DFT results

ottemannite Sn2S3 | HSEsol | E_f: -0.46 eV/atom; vs measured: formation enthalpy -63 kcal/mol (298 K)